Calculated properties

| Crystal | Space group | Functional | Result |
|---|---|---|---|
| ZnSrF4 | Cmc21 | r2SCAN, for one domain at 0 K | magnitude of d33 along [001] 8.3 pC/N |
| HgLi2SBr2 | Cmc21 | r2SCAN+rVV10, for one domain at 0 K | magnitude of d33 along [001] 9.1 pC/N |
| Na2CaSiO4 (sodium calcium orthosilicate) | Pc | PBEsol, for one domain at 0 K | magnitude of d33 along [001] 19.7 pC/N |
| MgBaH4 | Cmcm | a symmetry test for piezoelectricity | magnitude of d33 along [001] 0.0 pC/N; largest squared coupling factor of the longitudinal thickness mode 0.0 %; d33,max 0.0 pC/N; maximum longitudinal piezoelectric stress coefficient 0.00 C m⁻²; largest thin-film transverse piezoelectric coefficient e31,f 0.00 C m⁻²; g33,max 0 mV m/N |
| NbRbB2O6 | Pmn21 | r2SCAN, for one domain at 0 K | magnitude of d33 along [001] 2.0 pC/N |